First-principles data

Compound  Symmetry  Case  Theory  Remark  Result
LiYRuH6  F-43m  -  r2SCAN  -  first-neighbor distance r(Ru–H) 1.69 Å; first-neighbor distance r(Li–H) 2.42 Å; first-neighbor distance r(Y–H) 2.42 Å
SrCa3La2Sb2O12  P1  -  r2SCAN  -  elastic constant C45 -2.3 GPa; elastic constant C46 -5.2 GPa; elastic constant C56 1.4 GPa
Cs2Ga2BiAsO  Cm  -  r2SCAN  -  excess enthalpy over a mechanical mixture of C2/m Cs2Ga2As2O and C2/m Cs2Ga2Bi2O 30.17 meV atom⁻¹
Nb4N5  I4/m  -  PBEsol  -  logarithmically averaged phonon energy ħω_log 24.5 meV; intrinsic London penetration depth 51 nm; ξ_0 (clean limit) 67 nm; superconducting gap variation over the Fermi surface 42 %; λ × mean-squared phonon energy 942 meV²
SrCa  P-6m2  -  r2SCAN  -  crystal density 2.12 g/cm³; cohesive energy of the solid 1.90 eV per atom
C70H30 glass (ρ = 2.425 g/cm³)  -  -  r2SCAN+rVV10  a learned potential made the glass; the glass is under strong stress; this method failed its lab check; its conductivities tend to be low  thermal conductivity at 300 K from Allen-Feldman theory 1.64 W/m·K; thermal diffusivity coefficient at 300 K 0.842 mm²/s
EuGeSbO6  P312  -  r2SCAN shifted to the HSE06 gap  -  ordinary refractive index at 589 nm 1.92; RI at 589 nm (along c) 1.93
In2GaAlSbP3  Pm  -  r2SCAN  -  electron effective mass 0.18 m0
BaAl4S7  Pmn2_1  -  r2SCAN  signs depend on the cell's orientation  d15 11.2 pC/N; d24 6.0 pC/N; d31 2.9 pC/N; d32 2.5 pC/N; d33 -5.8 pC/N
Ba2Ag3Zn2  C2/m  -  r2SCAN  -  electric field gradient V_zz at Ba -4.53 ×10²¹ V/m²; asymmetry parameter of the electric field gradient at Ba 0.83; Ba quadrupolar coupling constant C_Q (absolute value) 25.8 MHz; highest-frequency Ba NQR line 14.3 MHz; electric field gradient V_zz at Zn 4.33 ×10²¹ V/m²; asymmetry parameter of the electric field gradient at Zn 0.35
KUO2(SO4)(OH)·H2O  P2_1/c  -  r2SCAN shifted to the HSE06 gap  -  direct-transition absorption onset at α = 1 × 10⁴ cm⁻¹ 4.52 eV; theoretical absorption onset relative to the band gap 0.06 eV; direct-transition absorption onset at α = 10 × 10⁴ cm⁻¹ 4.70 eV; α_direct at λ = 589 nm 0.00 per μm; ideal PCE at 0.5 μm absorber thickness (direct transitions only) 0.0 %
GaCrF6  R-3  temperature: 300  HSE06  -  four-phonon scattering rate normalized to the total rate for heat-carrying phonons at 300 K (BTE at the HSE06 level) 9.5 %; phonon mean free path at which the normalized cumulative κ_L reaches 0.5 (BTE with HSE06, T = 300 K) 17.4 nm
BaGaNbO5  C2/c  -  PBEsol  -  incompressibility 117 GPa
double-layer CrSiTe3  -  -  r2SCAN+rVV10  -  normal stiffness 41.2 GPa/nm; tangential interface stiffness (K_t) 12.6 GPa/nm; gap between the layers' outermost nuclei 3.538 Å
Zr2MoN2  I4/mmm  (112) surface  PBEsol  -  surface energy per unit area 2.2 J m-2
Sr2SmCu2TaO8  P4/mmm  -  r2SCAN  -  V/N 13 Å^3/atom
SrCo3(P2O7)2  P21/c  -  r2SCAN+U  -  incompressibility 98 GPa
BaTiPb2O6  P4mm  -  r2SCAN  -  electron effective mass 0.26 m0
C14H9BrN4O  C2/m  -  r2SCAN+rVV10  -  effective mass of holes in the c direction 1.5 m0; hole effective mass along b 15 m0
NiNb4C2S4  P2/m  -  r2SCAN  -  mean net atomic charge of Ni from Bader analysis 0.78 e; mean net atomic charge of Nb from Bader analysis 1.72 e; mean net atomic charge of C from Bader analysis -1.90 e; mean net atomic charge of S from Bader analysis -0.97 e
Ni2InSn3  P-4m2  -  PBEsol  -  V/N 20 Å^3/atom
Li2ReBr6  R-3  -  r2SCAN+rVV10  -  sliding energy barrier 1.26 meV/Å^2; sliding energy barrier (higher value if there are two interlayer gaps) 1.26 meV/Å^2
Ca2Au4Ga3Sb  P-4m2  -  r2SCAN  -  unscreened Drude ħω_p 5.31 eV; lowest unscreened intraband plasma energy over electric-field directions 3.96 eV; first (lowest) plasmon energy 12.31 eV; plasmonic figure of merit −ε′/ε″ at 633 nm 0.62; solar absorptance α_s (opaque) 33 %; luminous transmittance of a 10 nm thick film 33 %
TlAlPAs  R3m  -  PET-OMAD-S (machine-learned potential)  -  min. optical phonon freq. at Γ (imag. as negative) 45.91 cm⁻¹; lattice thermal conductivity (κ_xx + κ_yy + κ_zz)/3 at 300 K 15.57 W/m·K; lattice thermal conductivity perpendicular to the c axis at 300 K 17.18 W/m·K; κ_L along the c axis at 300 K 12.34 W/m·K; κ_l,avg (300 K, no isotope scattering) 15.62 W/m·K
MnHfO3  R-3  -  r2SCAN+U  -  elastic constant C11 294 GPa; elastic constant C12 155 GPa; elastic constant C13 96.7 GPa; elastic constant C33 206 GPa; elastic constant C44 44.5 GPa; elastic constant C14 12.1 GPa
AgCuHgSnTe4  I-4  -  HSE06  -  theoretical minimum direct energy gap 0.29 eV
Cr2Co3  I4/mmm  P = 20 GPa  MS-PBEl  doubtful  total magnetic moment per atom 0.4 μB per atom
Hf2ZrIrCu2Al3  Amm2  -  r2SCAN  -  electric field gradient V_zz at Hf -12.4 ×10²¹ V/m²; Hf quadrupolar coupling constant C_Q (absolute value) 1010 MHz; highest-frequency Hf NQR line 215 MHz; electric field gradient V_zz at Zr -5.22 ×10²¹ V/m²; asymmetry parameter of the electric field gradient at Zr 0.02
trigonal BaSb2O6(10-11) deposited on orthorhombic BiVO4(010)  -  -  r2SCAN+rVV10  -  work of separation 0.905 J m-2; shortest interatomic distance across the interface 2.04 Å; potential step due to the interface dipole -0.480 eV
AuPS4  P-1  V_S center, 2i site at (0.19, 0.77, 0.48), under the growth conditions most favorable for the defect  r2SCAN+rVV10 with HSE06 band edges  From another starting structure this defect rearranged the whole cell, so a lower form exists, its energies are upper limits, and its levels may be wrong  defect formation energy of the 0 charge state for E_F at the valence band edge 1.41 eV; defect formation energy of the -1 charge state for E_F at the valence band edge 3.20 eV; defect formation energy of the -2 charge state for E_F at the valence band edge 5.38 eV
C7H4OCl2  P2_1  -  r2SCAN+rVV10  -  enthalpy of formation -0.2 eV per atom
V2MnRu5  I4/mmm  -  r2SCAN  -  unscreened Drude ħω_p 5.73 eV; lowest unscreened intraband plasma energy over electric-field directions 5.62 eV; first (lowest) plasmon energy 9.91 eV; plasmonic figure of merit −ε′/ε″ at 633 nm 0.22; solar absorptance α_s (opaque) 28 %; luminous transmittance of a 10 nm thick film 10 %